Calculated properties

1. ordered Mg₀.₇₅Hg₀.₂₅S (Pmn2₁), Li at the Hg position, under the most favorable growth conditions for the defect: r2SCAN with HSE06 band edges defect formation energy of the +1 charge state for EF at the valence band edge 0.96 eV, defect formation energy of the 0 charge state for EF at the valence band edge 1.02 eV, defect formation energy of the -1 charge state for EF at the valence band edge 1.98 eV
2. KAgO (I4/mmm), K vacancy, in the growth that favours it most: r2SCAN with HSE06 band edges (remark: further charges may be stable) defect formation energy of the 0 charge state for EF at the valence band edge 2.07 eV, defect formation energy of the -1 charge state for EF at the valence band edge 2.91 eV
3. YOF (Pnma), Ni at the Y position, under the most favorable growth conditions for the defect: r2SCAN with HSE06 band edges defect formation energy of the 0 charge state for EF at the valence band edge 1.66 eV, defect formation energy of the -1 charge state for EF at the valence band edge 4.16 eV, defect formation energy of the -2 charge state for EF at the valence band edge 8.63 eV, defect formation energy of the -3 charge state for EF at the valence band edge 15.36 eV
4. Ba2LaSbO6 (R-3), Ba vacancy, in the growth that favours it most: r2SCAN with HSE06 band edges (remark: further charges may be stable) defect formation energy of the +2 charge state for EF at the valence band edge 3.03 eV, defect formation energy of the 0 charge state for EF at the valence band edge 3.95 eV, defect formation energy of the -1 charge state for EF at the valence band edge 4.40 eV, defect formation energy of the -2 charge state for EF at the valence band edge 5.49 eV
5. ScSr₂SbO₆ (P2₁/c), Sc vacancy, under the most favorable growth conditions for the defect: r2SCAN with HSE06 band edges defect formation energy of the +2 charge state for EF at the valence band edge 3.23 eV, defect formation energy of the +1 charge state for EF at the valence band edge 4.12 eV, defect formation energy of the 0 charge state for EF at the valence band edge 5.38 eV, defect formation energy of the -2 charge state for EF at the valence band edge 7.75 eV, defect formation energy of the -3 charge state for EF at the valence band edge 9.28 eV
6. Cu₃PSe₄ (Pmn2₁), Cu vacancy, under growth conditions most conducive to the defect, on the 2a site at (0, 0.15, 0): r2SCAN with HSE06 band edges defect formation energy of the 0 charge state for EF at the valence band edge 0.13 eV, defect formation energy of the -1 charge state for EF at the valence band edge 0.17 eV
7. SrTiO3 (Imma), Ni on Ti's site, in the growth that favours it most: r2SCAN with HSE06 band edges (remark: further charges may be stable; By its imaginary polar vibration the perfect crystal would distort at 0 K, and these numbers are for the undistorted form) defect formation energy of the 0 charge state for EF at the valence band edge 0.68 eV, defect formation energy of the -1 charge state for EF at the valence band edge 2.16 eV, defect formation energy of the -2 charge state for EF at the valence band edge 3.54 eV
8. Ho₃LiGe₂O₈F₂ (C2/c), Er at the Ho position, 4e site, x = 0, y = 0.71, z = 0.25, in the growth limit that most favours the defect: r2SCAN with HSE06 band edges (remark: further charges may be stable) defect formation energy of the 0 charge state for EF at the valence band edge 0.00 eV
9. K3Zn2F7 (I4/mmm), F vacancy, site 2b at 0 0 0.5, in the growth that favours it most: r2SCAN with HSE06 band edges defect formation energy of the +1 charge state for EF at the valence band edge -3.26 eV, defect formation energy of the 0 charge state for EF at the valence band edge 1.92 eV, defect formation energy of the -1 charge state for EF at the valence band edge 6.50 eV
10. TeSeO₄ (Cc), native O interstitial, under the most favorable growth conditions for the defect: r2SCAN with HSE06 band edges (remark: further charges may be stable) defect formation energy of the 0 charge state for EF at the valence band edge 2.06 eV, defect formation energy of the -2 charge state for EF at the valence band edge 5.14 eV
11. BeZn₃O₄ (Pmn2₁), native Be interstitial, under the most favorable growth conditions for the defect: r2SCAN with HSE06 band edges (remark: further charges may be stable) defect formation energy of the +2 charge state for EF at the valence band edge -2.20 eV, defect formation energy of the 0 charge state for EF at the valence band edge 4.49 eV
12. ScOCl (Pmmn), native Sc interstitial, under the most favorable growth conditions for the defect: r2SCAN+rVV10 with HSE06 band edges (remark: further charges may be stable) defect formation energy of the +3 charge state for EF at the valence band edge -10.82 eV, defect formation energy of the +2 charge state for EF at the valence band edge -7.73 eV, defect formation energy of the +1 charge state for EF at the valence band edge -3.45 eV, defect formation energy of the 0 charge state for EF at the valence band edge 1.67 eV